First-principles data

intermetallic Ru₄Fe₂NiAl₇ (C2/m) by PET-OMat-S (machine-learned potential) → bulk modulus B0 179 GPa
Ag₂Cr₃S₈Sb (R-3m) by hybrid DFT (HSE06) → theoretical Eg^dir 0.39 eV, theoretical Eg (with SOC) 0.38 eV
HfAl7 (Fm-3m) by DFT (r2SCAN) → absorption cross section per particle volume (C_abs/V) for a small sphere immersed in water, 400 to 700 nm 10 μm²/μm³, absorption cross section per particle volume (C_abs/V) for a small sphere immersed in water, 700 to 1350 nm 1.6 μm²/μm³
magnesium chromate (Cmcm), (112) surface plane, terminated by O over O, O and CrO, from the bulk band edges by DFT (r2SCAN) → E_vac − E_VBM 8.4 eV
intermetallic RuRhZnSn (F-43m), (100) surface plane, terminated by half a plane of ZnSn over RuRh by DFT (r2SCAN) → surface energy 2.2 J/m^2
cesium sodium indium iodide (Cs₂NaInI₄) (P2/m) by hybrid DFT (HSE06) → theoretical band gap Eg 3.4 eV
magnesium iodide (01-11) (P-3m1) on MgAl₂C₂(10-11) (P-3m1) by r²SCAN+rVV10 with HSE06 band edges → valence band offset ΔEv (positive if lower in MgAl₂C₂) -2.52 eV, conduction band offset ΔEc (positive if lower in MgAl₂C₂) -0.907 eV
LaTe2 (P4/nmm) by r²SCAN+rVV10 (remark: metallic, and in good metals electrons carry most of the heat) → Pugh's ductility index (B/G) 2.09, longitudinal sound velocity 3.74 km/s, sound velocity vT (shear mode) 2.02 km/s, Debye velocity 2.26 km/s, Debye characteristic temperature 212 K, minimum lattice thermal conductivity κ_min 0.43 W/(m·K)
BrCa₄HN₂ (R-3m) by DFT (r2SCAN) → energy above the ground-state hull 7 meV per atom, crystal binding energy relative to isolated atoms 3.99 eV per atom, D_calc 3.08 g/cm^3
scandium cobalt germanide (ScCo₄Ge₆) (I-42m) by DFT (r2SCAN) → interband ε2 at 0.5 eV 34, interband ε2 at 0.75 eV 22, interband ε2 at 1 eV 9.2, interband ε2 at 1.25 eV 9.6, interband ε2 at 1.5 eV 15, interband ε2 at 2 eV 20
cubic potassium antimonide, Sn on the Sb site by hybrid DFT (HSE06) → (+/0) charge transition level above the VBM 0.53 eV, (+/0) charge transition level below the CBM 0.94 eV, (0/-) charge transition level above the VBM 1.16 eV, (0/-) charge transition level below the CBM 0.31 eV
intermetallic Ca₄RuSn (C2/c) by DFT (r2SCAN) → bare plasma frequency ωpl 1.94 eV, vF,rms 2.86 ×10⁵ m/s, ρλ 41.0 ×10⁻¹⁶ Ω m², min. plasma freq. 1.53 eV, largest principal plasma frequency 2.53 eV, ρλ product along the best axis 26.2 ×10⁻¹⁶ Ω m²
h-boron nitride (P6₃/mmc), freestanding sheet, N = 5 layers by rev-vdW-DF2 → cleavage energy Ecl 0.4 J/m^2
intermetallic Sr₂MgAg₆ (P-3m1) by DFT (r2SCAN) → closest Ag–Ag contact distance 2.82 Å, distance between the nearest magnesium and silver atoms 2.83 Å, distance between the nearest strontium and silver atoms 3.31 Å
Hf3Sc3CoSb2 (P-62m) by hybrid DFT (HSE06) → bulk modulus B0 98 GPa
TiPtGe(110) (F-43m) covered by rhodium monotelluride (10-10) (P6₃/mmc) by r²SCAN+rVV10 → minimum interfacial distance 2.46 Å, interface dipole 0.272 eV
Sr₀.₅Pb₀.₅SnO₃/Ba₀.₅Ca₀.₅SnO₃ heterostructure on a (001) Sr₀.₅Pb₀.₅SnO₃ substrate by a dielectric-dependent hybrid with spin–orbit coupling → valence band offset ΔEv (positive if lower in Ba₀.₅Ca₀.₅SnO₃) 1.158 eV, theoretical energy gap of Sr₀.₅Pb₀.₅SnO₃ 3.290 eV, theoretical energy gap of Ba₀.₅Ca₀.₅SnO₃ 3.942 eV
Ba2CaSe3 (P-3m1) by r²SCAN and r²SCAN+rVV10 → static dielectric constant 12
AsSbSnZn (Cc) by r²SCAN+rVV10 with HSE06 band edges → Fermi-level limit for hole doping measured upward from the top of the valence band -0.42 eV, n-type doping limit below the CBM -0.09 eV
TlTaF6 (Fm-3m) by DFT (r2SCAN) → formation energy -3.2 eV per atom
intermetallic LaPdCuAl₂ (P4/nmm) by DFT (r2SCAN) → formation energy -0.6 eV per atom
C₁₂H₁₀Cl₂ZnN₂O₄ (P-1), at the lattice parameters of C₁₂H₁₀Cl₂HgN₂O₄ by HSE06+D3(BJ) → theoretical band gap Eg 3.9 eV
intermetallic MnNi₂In₄ (P4/mmm), (112) surface plane by DFT (r2SCAN) → workfunction 4.4 eV
tricobalt boride (Pnma) by DFT (r2SCAN) → Bader partial charge averaged over Co sites 0.15 e, Bader partial charge averaged over B sites -0.45 e